Computed values

Na4SiO4 (tetrasodium orthosilicate) [C2/c, #15] by r²SCAN -> total spin moment 0.00 μB per formula unit
CdRuSr2O6 [C2/m, #12] by r²SCAN -> net magnetisation 2.0 μB per formula unit
Sn5Se6 [C2/m, #12] by r²SCAN+rVV10 -> net moment 0.00 μB/formula unit
MnS (manganese(II) sulfide) [P6_3mc, #186] by LDA (remark: not the ground state) -> net magnetisation 4.92 μB per formula unit
NbMn2CuO6 [R3, #146] by PBEsol+U (remark: another spin order may be lower) -> total spin moment 2.0 μB/formula unit
Ru2MnO4 [I4_1md, #109] by r²SCAN+U (remark: the magnetic order is undecided) -> net magnetic moment 0.00 μB/formula unit
ThNH [Pnma, #62] by r²SCANh -> net magnetic moment 0.00 μB/formula unit
KAlP2S6 [P312] by r²SCAN -> net moment per formula unit 0.00 μB
Mn2DyO6 [P-31m, #162] by HSE (remark: not the ground state; doubtful: the cell isn't fully relaxed) -> net moment m per formula unit 12.00 μB
La2OSeF2 [R-3m, #166] by HSE -> net magnetic moment 0.00 μB per formula unit
half-Heusler PtScSb by r²SCAN+rVV10 -> total spin moment 0.00 μB per formula unit
NiPtFe2 [Pmmm, #47] by vdW-DF-cx -> magnetic moment per formula unit 6.47 μB
Hf6O14C [P-1, #2] by r²SCAN -> net magnetisation 0.00 μB per formula unit
MoNbZrN2 [P4/nmm, #129] by r²SCAN -> total magnetic moment per formula unit 0.00 μB
Y2NiCrO6 [P21/c] by r²SCAN+U -> net magnetic moment 0.00 μB/formula unit
Cu7Ni3 [C2/m, #12] by r²SCAN+rVV10 -> total magnetic moment per formula unit 0.00 μB
Ag2Pt4RuNi2 [P-3m1, #164] by r²SCAN (remark: the magnetic order is undecided) -> total spin moment 3.10 μB/formula unit
Au3CsO2 [P-3m1, #164] by r²SCAN+rVV10 -> total spin moment 0.00 μB/formula unit
Mg2VI6 [P-31m] by rVV10 (remark: other calculations of this phase find no net moment) -> net magnetisation 3.00 μB per formula unit
TiTe3 (titanium tritelluride) [P4/mmm, #123] by HSE12s (remark: another spin order may be lower) -> magnetic moment 1.61 μB/formula unit
La2Ge2Te [R-3m] by GGA-PBEsol -> total magnetic moment per formula unit 0.00 μB
Pd4Te3 [R-3m, #166] by r²SCAN+rVV10 -> net magnetic moment 0.00 μB per formula unit
PtMoSe4 [Cmmm, #65] by WC (remark: another spin order may be lower) -> total magnetic moment 0.61 μB/formula unit
Rb3Cu5O4 [P21/c] by r²SCAN+U -> magnetic moment per formula unit 0.00 μB
V5Se8 [C2/m, #12] by r²SCAN -> total spin moment per formula unit 9.00 μB
Ca2Pd2CoNiP4 [C222] by HSE (remark: another spin order may be lower) -> net moment per formula unit 1.75 μB
HfZrS6 [Pm] by HSE06+D3 -> total spin moment 0.00 μB per formula unit
CoI2O6 [P2_1, #4] by LDA+U -> magnetic moment 3.00 μB per formula unit
CsFeO4 [P-1] by r²SCAN+U (remark: the magnetic order is undecided) -> net magnetic moment 0.00 μB/formula unit
NiCo2Si6 [Immm, #71] by r²SCAN -> total magnetic moment per formula unit 0.00 μB
CoMnGe [I4mm, #107] by r²SCAN (remark: doubtful: it relaxed to a cell whose proportions differ from the given one's by over 8%; another spin order may be lower) -> total spin moment 5.39 μB/formula unit
NiIrBa2O6 [Fm-3m, #225] by vdW-DF (remark: other calculations of this phase find no net moment) -> total magnetic moment 4.95 μB/formula unit